Compound & Space group & System & Method & Remark & Result \\
\hline
CuFeSe2 & P-42m & - & r2SCAN & - & rms displacement along one axis at 298 K (Cu) 0.125 Å; rms displacement along one axis at 298 K (Fe) 0.106 Å; rms displacement along one axis at 298 K (Se) 0.107 Å \\
Zn2Ag3La & P6/mmm & - & r2SCAN & metallic, and in good metals electrons carry most of the heat & electronic thermal conductivity by Wiedemann Franz at 300 K (PBEsol) 27 W/(m K); bulk over shear modulus 2.55; longitudinal sound speed 3.94 km/s; transverse sound speed 2.00 km/s; mean sound speed 2.24 km/s; Debye temperature 246 K; minimum lattice thermal conductivity 0.60 W/(m K) \\
Al3H4F5 & C2/c & - & r2SCAN & - & hole self-trapping energy 0.56 eV; depth of the self-trapped hole's level 3.04 eV \\
HfSc2S5 & Cmcm & CB electrons & HSE06+SOC & - & highest power factor over relaxation time (300 K) 9.0 ×10¹⁰ W/(m K² s); highest power factor over relaxation time (600 K) 26 ×10¹⁰ W/(m K² s); highest power factor over relaxation time (900 K) 40 ×10¹⁰ W/(m K² s) \\